Calculated properties

Crystal & Space group & Functional & Result \\
\hline
MnNaO2 & P2_1/c, #14 & GGA-PBE & unit-cell volume (16 atoms) 187.2 Å³ \\
Mo2NbO6 & P4_2/mnm, #136 & GGA-PBEsol & cell volume V 201.4 Å³; number of formula units Z 2; volume per atom 11.19 Å³ \\
Ni3La4 & I-43d, #220 & GGA-PBEsol & conventional cell volume 660.8 Å³; number of atoms in the cell 28 \\
IrLuGe & P-62m, #189 & r2SCAN meta-GGA & unit-cell volume 157.2 Å³; number of formula units Z 3 \\
Zn3CdMgSe5 & R3m, #160 & GGA-PBEsol & volume of the unit cell (hexagonal axes) 725.3 Å³; number of formula units Z 3; volume per atom 24.18 Å³ \\
Y4SbAs2 & Cmcm, #63 & r²SCAN+rVV10 & cell volume (28 atoms) 756.6 Å³ \\
Ca2PF & Pnma, #62 & r2SCAN meta-GGA & unit cell volume (Z = 4) 331.7 Å³ \\
Cu3Ba2ScO7 & Pmmm, #47 & GGA-PBEsol & unit cell volume 162.6 Å³; number of atoms in the cell 13 \\
AgBaO2 & P4/mmm, #123 & GGA-PBEsol & unit cell volume (Z = 1) 65.12 Å³; volume per atom 16.28 Å³ \\
ZrC & P6_3mc, #186 & SevenNet-0+D3(BJ) (machine-learned potential) & unit cell volume 194.7 Å³; number of formula units Z 6 \\
W & - & GGA-PBE & volume of the unit cell (2 atoms) 32.20 Å³; volume per atom 16.10 Å³ \\
Ca6Au2N & P21/c & r2SCAN meta-GGA & unit-cell volume 492.3 Å³; number of formula units Z 2; volume per atom 27.35 Å³ \\
Zn2SSe & P3m1 & PET-OMat-S (machine-learned potential) & unit cell volume 350.2 Å³; number of atoms in the cell 16; volume per atom 21.89 Å³ \\
ScIn3N4 & Pc, #7 & MS2 & unit-cell volume 246.1 Å³; number of formula units Z 2 \\
MoSi2-type CuHf2 & - & optB88-vdW & unit cell volume (6 atoms) 111.4 Å³ \\
Ru3WNbTi & P4mm, #99 & GGA-PBEsol & unit-cell volume 88.39 Å³; number of formula units Z 1 \\